Computed values

Hg2Si2Sr (I4/mmm, #139) was studied in OFR2, where its unit cell volume (10 atoms) equals 229.5 Å³ and its volume per atom equals 22.95 Å³. Within r2SCAN, C3HfV4 (P63/mmc, #194) is found to have a unit cell volume of 178.8 Å³ and a number of formula units Z of 2. Within LDA, Fe(CN)2 (P-31m) is found to have a volume of the conventional unit cell (15 atoms) of 174.3 Å³. As2MgSr2 (Cmc21, #36) was studied in r2SCAN+rVV10, where its volume of the unit cell equals 569.6 Å³ and its number of atoms in the cell equals 20. Cu3GeO10P2 (P21/m, #11) was studied in r2SCAN, where its volume of the unit cell (32 atoms) equals 360.3 Å³. Within PET-OMat-S (machine-learned potential), orthorhombic sodium chromate (Cmcm, #63) is found to have a conventional cell volume of 400.8 Å³ and a number of atoms in the cell of 28. Within mBEEF, Al3Ir (Cmcm, #63) is found to have a cell volume of 235.7 Å³, a number of formula units Z of 4 and a volume per atom of 14.73 Å³. Within revTPSS, Ga2Y (P6/mmm, #191) is found to have a unit cell volume of 60.96 Å³, a number of atoms in the cell of 3 and a volume per atom of 20.32 Å³.